- AlZn$_3$Pt$_4$ (Fmmm): vdW-DF3-opt1 calculated band gap 0.00 eV
- Ti3Nb2Mn (P21/m): r2SCAN meta-GGA site moments (Mn) -3.20 μB
- Ba2Ca4Bi3F2 (I4/mmm): r2SCAN+rVV10 field gradient Vzz (Ba) 6.46 ×10²¹ V/m², field gradient's asymmetry (Ba) 0.00, quadrupole coupling size (Ba) 36.8 MHz, highest NQR line (Ba) 18.4 MHz, field gradient Vzz (Ca) 1.84 ×10²¹ V/m², field gradient's asymmetry (Ca) 0.18
- TeSe3O (P1): MACE-MPA-0 (machine-learned potential) lowest optical phonon at the zone centre (negative if imaginary) 26.44 cm⁻¹
- Sc4Ti3O12 (P1): r2SCAN meta-GGA (remark: signs depend on the cell's orientation) second-harmonic coefficient (d22) 0.16 pm/V, second-harmonic coefficient (d23) -0.13 pm/V, second-harmonic coefficient (d32) -0.09 pm/V, second-harmonic coefficient (d14) -0.03 pm/V
- CsHg4I (F-43m): r2SCAN shifted to the HSE06 gap direct absorption at 589 nm 9.8 per μm, efficiency of an ideal solar cell 0.5 μm thick by direct absorption 21.8 %
- PuCa$_3$Cs$_4$Cl$_{12}$ (Im-3m): r2SCAN+U electrons per atom (filled shells, Cs 5p) 6.0, band centre from the valence band top (filled shells, Cs 5p) -10.86 eV, electrons per atom (filled shells, Pu 6d) 1.0, band centre from the valence band top (filled shells, Pu 6d) -6.29 eV, electrons per atom (filled shells, Pu 5f) 6.0, band centre from the valence band top (filled shells, Pu 5f) -0.34 eV
- PbVO$_5$P (P-1): r2SCAN+U mean spins with what they induce (V) 2 μB